formula, symmetry, theory, Frohlich mass (hole) [m_e], Frohlich mass (electron) [m_e]
orthorhombic Cu8GeS6, -, r²SCAN, 1.2, 0.25
AgInP2Se6, P-31c, r²SCAN, 1.7, 0.22
ordered Mg0.5Cd0.5Se, R3m, r²SCAN, 0.80, 0.16
SrZnO2, Pnma, r²SCAN, 4.1, 0.34